Calculated properties

Crystal & Space group & Method & Result & measured \\
\hline
MgIr$_{5}$Ga$_{4}$ intermetallic & P4/mmm & r²SCAN & E above hull 32 meV atom⁻¹; atomization energy per atom 5.36 eV/atom; Fermi-level density of states 0.15 per eV per atom; Sommerfeld parameter γ from the bare DOS at E$_{F}$ 3.6 mJ/(mol K²); crystal density 15.02 g/cm3; formation energy per atom including spin-orbit coupling -0.460 eV/atom & - \\
Ca$_{2}$Pd$_{2}$Hg intermetallic & Immm & r²SCAN & E above hull 0.0 meV atom⁻¹; atomization energy per atom 3.27 eV/atom; Fermi-level density of states 0.41 per eV per atom; Sommerfeld parameter γ from the bare DOS at E$_{F}$ 4.80 mJ/(mol K²); crystal density 7.28 g/cm3; formation energy per atom including spin-orbit coupling -0.720 eV/atom & - \\
BaSr2Ag2 & P4/mbm & r²SCAN & E above hull 29 meV atom⁻¹; atomization energy per atom 2.48 eV/atom; Fermi-level density of states 0.56 per eV per atom; Sommerfeld parameter γ from the bare DOS at E$_{F}$ 6.60 mJ/(mol K²); crystal density 4.86 g/cm3 & - \\
CaCu$_{4}$Zn intermetallic & F$\bar{4}$3m & r²SCAN & E above hull 63 meV atom⁻¹; atomization energy per atom 3.28 eV/atom; Fermi-level density of states 0.57 per eV per atom; Sommerfeld parameter γ from the bare DOS at E$_{F}$ 8.10 mJ/(mol K²); crystal density 6.81 g/cm3 & - \\
CoNi$_{2}$Ir intermetallic & P2/m & r²SCAN & E above hull 43 meV atom⁻¹; atomization energy per atom 5.27 eV/atom; Fermi-level density of states 0.95 per eV per atom; Sommerfeld parameter γ from the bare DOS at E$_{F}$ 9.00 mJ/(mol K²); crystal density 13.03 g/cm3; formation energy per atom including spin-orbit coupling 0.012 eV/atom & - \\
Ti2IrB2 & P4/mbm & r²SCAN & E above hull 28 meV atom⁻¹; atomization energy per atom 6.80 eV/atom; Fermi-level density of states 0.42 per eV per atom; Sommerfeld parameter γ from the bare DOS at E$_{F}$ 5.00 mJ/(mol K²); crystal density 9.29 g/cm3; formation energy per atom including spin-orbit coupling -1.025 eV/atom & - \\
Ru$_{2}$HfIn intermetallic & Fm$\bar{3}$m & r²SCAN & E above hull 42 meV atom⁻¹; atomization energy per atom 5.83 eV/atom; Fermi-level density of states 0.95 per eV per atom; Sommerfeld parameter γ from the bare DOS at E$_{F}$ 8.96 mJ/(mol K²); crystal density 12.42 g/cm3; formation energy per atom including spin-orbit coupling -0.494 eV/atom & - \\
ZrCu3Zn2 & P63/mmc & r²SCAN & E above hull 38 meV atom⁻¹; atomization energy per atom 3.56 eV/atom; Fermi-level density of states 0.46 per eV per atom; Sommerfeld parameter γ from the bare DOS at E$_{F}$ 6.42 mJ/(mol K²); crystal density 8.02 g/cm3 & - \\
Co$_{2}$NiCu intermetallic & R$\bar{3}$m & r²SCAN & E above hull 95 meV atom⁻¹; atomization energy per atom 4.42 eV/atom; Fermi-level density of states 0.85 per eV per atom; Sommerfeld parameter γ from the bare DOS at E$_{F}$ 8.00 mJ/(mol K²); crystal density 9.14 g/cm3 & - \\
bismuth nickel oxide Bi$_{2}$NiO$_{6}$ & P4$_{2}$/mnm & r²SCAN & E above hull 56 meV atom⁻¹; atomization energy per atom 3.89 eV/atom; Fermi-level density of states 0.13 per eV per atom; Sommerfeld parameter γ from the bare DOS at E$_{F}$ 2.88 mJ/(mol K²); crystal density 8.42 g/cm3; formation energy per atom including spin-orbit coupling -0.871 eV/atom & - \\
barium rhodium germanide Ba$_{3}$Rh$_{4}$Ge$_{16}$ & I4/mmm & r²SCAN & E above hull 33 meV atom⁻¹; atomization energy per atom 4.32 eV/atom; Fermi-level density of states 0.46 per eV per atom; Sommerfeld parameter γ from the bare DOS at E$_{F}$ 25.1 mJ/(mol K²); crystal density 6.89 g/cm3 & - \\
Ba5Ga5Sn & P-6m2 & r²SCAN & E above hull 10 meV atom⁻¹; atomization energy per atom 3.12 eV/atom; Fermi-level density of states 0.45 per eV per atom; Sommerfeld parameter γ from the bare DOS at E$_{F}$ 11.8 mJ/(mol K²); crystal density 5.55 g/cm3; formation energy per atom including spin-orbit coupling -0.605 eV/atom & - \\
Pd$_{7}$Ag intermetallic & Fm$\bar{3}$m & r²SCAN & E above hull 3 meV atom⁻¹; atomization energy per atom 3.96 eV/atom; Fermi-level density of states 1.14 per eV per atom; Sommerfeld parameter γ from the bare DOS at E$_{F}$ 21.44 mJ/(mol K²); crystal density 11.63 g/cm3 & - \\
palladium platinum germanide Pd$_{3}$PtGe$_{2}$ & Ibam & r²SCAN & E above hull 38 meV atom⁻¹; atomization energy per atom 4.76 eV/atom; Fermi-level density of states 0.18 per eV per atom; Sommerfeld parameter γ from the bare DOS at E$_{F}$ 2.58 mJ/(mol K²); crystal density 11.63 g/cm3; formation energy per atom including spin-orbit coupling -0.459 eV/atom & - \\
ZrMnGa$_{2}$ intermetallic & P4/mmm & r²SCAN & E above hull 55 meV atom⁻¹; atomization energy per atom 4.10 eV/atom; Fermi-level density of states 0.40 per eV per atom; Sommerfeld parameter γ from the bare DOS at E$_{F}$ 3.76 mJ/(mol K²); crystal density 7.03 g/cm3 & - \\
yttrium aluminum germanide Y$_{2}$Al$_{3}$Ge & Pmm2 & r²SCAN & E above hull 54 meV atom⁻¹; atomization energy per atom 4.41 eV/atom; Fermi-level density of states 0.35 per eV per atom; Sommerfeld parameter γ from the bare DOS at E$_{F}$ 4.98 mJ/(mol K²); crystal density 4.28 g/cm3 & - \\
titanium gallium nitride Ti$_{2}$GaN & R3m & r²SCAN & E above hull 29 meV atom⁻¹; atomization energy per atom 5.55 eV/atom; Fermi-level density of states 0.43 per eV per atom; Sommerfeld parameter γ from the bare DOS at E$_{F}$ 4.00 mJ/(mol K²); crystal density 5.77 g/cm3 & Ti2GaN (hexagonal, P63/mmc): density = 5.75 g/cm³ (from lattice parameters) \\
ZrRuGa$_{5}$ intermetallic & P4/mmm & r²SCAN & E above hull 32 meV atom⁻¹; atomization energy per atom 4.21 eV/atom; Fermi-level density of states 0.33 per eV per atom; Sommerfeld parameter γ from the bare DOS at E$_{F}$ 5.46 mJ/(mol K²); crystal density 7.61 g/cm3 & - \\
Sc$_{4}$Ir$_{3}$Pd intermetallic & P4/mmm & r²SCAN & E above hull 5 meV atom⁻¹; atomization energy per atom 6.27 eV/atom; Fermi-level density of states 0.30 per eV per atom; Sommerfeld parameter γ from the bare DOS at E$_{F}$ 5.60 mJ/(mol K²); crystal density 10.6 g/cm3; formation energy per atom including spin-orbit coupling -1.060 eV/atom & - \\
cesium manganese zirconium sulfide CsMnZrS$_{3}$ & Cmcm & r2SCAN+rVV10 & E above hull 16 meV atom⁻¹; atomization energy per atom 4.84 eV/atom; Fermi-level density of states 0.22 per eV per atom; Sommerfeld parameter γ from the bare DOS at E$_{F}$ 3.12 mJ/(mol K²); crystal density 4.23 g/cm3 & - \\
La$_{2}$CuGa$_{4}$Al$_{3}$ intermetallic & P$\bar{4}$m2 & r²SCAN & E above hull 57 meV atom⁻¹; atomization energy per atom 3.92 eV/atom; Fermi-level density of states 0.23 per eV per atom; Sommerfeld parameter γ from the bare DOS at E$_{F}$ 5.3 mJ/(mol K²); crystal density 5.85 g/cm3 & - \\
Sc$_{12}$Co$_{5}$Zn intermetallic & Immm & r²SCAN & E above hull 31 meV atom⁻¹; atomization energy per atom 4.26 eV/atom; Fermi-level density of states 0.81 per eV per atom; Sommerfeld parameter γ from the bare DOS at E$_{F}$ 34.4 mJ/(mol K²); crystal density 4.36 g/cm3 & - \\
francium chloride FrCl$_{8}$ & C2/m & r2SCAN+rVV10 & E above hull 74 meV atom⁻¹; Fermi-level density of states 0.11 per eV per atom; Sommerfeld parameter γ from the bare DOS at E$_{F}$ 2.34 mJ/(mol K²); crystal density 3.20 g/cm3; formation energy per atom including spin-orbit coupling -0.628 eV/atom & - \\
cesium cerium manganese sulfide Cs$_{3}$Ce$_{3}$MnS$_{8}$ & R$\bar{3}$m & r2SCAN+rVV10 & E above hull 72 meV atom⁻¹; atomization energy per atom 4.71 eV/atom; Fermi-level density of states 0.93 per eV per atom; Sommerfeld parameter γ from the bare DOS at E$_{F}$ 32.7 mJ/(mol K²); crystal density 4.07 g/cm3 & - \\